Computed values

ordered InTe₀.₂₅Se₀.₃₇₅S₀.₃₇₅ (Pm), neutral H in an interstitial position (Hᵢ), 32-atom cell / rVV10 (remark: doubtful: the moment doesn't fit the electron count, so bands are partly filled on this k-mesh) / net μ_spin per cell: 0.684 Bohr magnetons / max. atomic spin moment ms: 0.084 Bohr magnetons
Co3Ni (Pm-3m) / DFT-r2SCAN / wavelength at the reflectance minimum: 470 nm / reflectance at the dip: 55 %
orthorhombic Y2TiO5 (Pnma) / r2SCAN shifted to the HSE06 gap / n (E ∥ a, λ = 589 nm): 2.00 / refractive index n along [010] at λ = 589 nm: 1.99 / n (E ∥ c, λ = 589 nm): 2.01
CSi3 (P-6m2), +2.25% biaxial strain in the (0001) plane / DFT-r2SCAN / electronic density of states near the Fermi level (within about 0.2 eV): 0.109 states/eV per atom / E_strain: 12.11 meV atom⁻¹ / average of the two in-plane principal stresses (tension taken as positive): 5.733 GPa
Ba₂MgAs₂ (Cmc2₁), (1 0 0) facet, Ba₂MgAs₂-terminated, with Ba₂MgAs₂ beneath / r2SCAN+rVV10 / E_surf: 0.95 J m⁻²
Bi₁₂FeTa₃O₂₈ (P1) / DFT-r2SCAN / crystal density: 9.16 g/cm3 / E_hull (compound itself excluded from the hull): 28 meV atom⁻¹ / cohesive energy: 4.81 eV atom⁻¹
KCoMn₂Br₈ (P2/m) / DFT-HSE06 / largest unsigned sphere-projected magnetic moment among manganese sites: 4.36 Bohr magnetons / largest unsigned sphere-projected magnetic moment among cobalt sites: 2.67 Bohr magnetons
HfAgCuIn (F-43m) / DFT-PBEsol (remark: doubtful: two programs disagree under PBEsol) / electron-phonon resistivity at 300 K: 16.0 uOhm cm
TlFePuO₆ (C2/c) / r2SCAN+U / formation energy: -1.76 eV atom⁻¹
Au (111)/RbLuS₂ (0001) interface / r2SCAN+rVV10 (remark: this method failed a lab check: work of separation) / work of separation (WoS): 0.489 J m⁻²
Y₃Mg₃PdGe₂ (P-62m) / DFT-r2SCAN / ⟨V_Bader⟩(Y): 17.3 Å3 / ⟨V_Bader⟩(Mg): 7.4 Å3 / ⟨V_Bader⟩(Pd): 46.7 Å3 / ⟨V_Bader⟩(Ge): 37.4 Å3
YFe₆Si₆ (P6/mmm) / DFT-r2SCAN / unscreened intraband plasma energy: 2.14 eV / smallest eigenvalue of the unscreened plasma frequency tensor: 1.79 eV / lowest plasmon excitation energy: 19.43 eV / opaque-surface solar absorptance α_sol: 47 % / visible light transmittance of a 10 nm film: 24 % / width of the hyperbolic region: 0.00 eV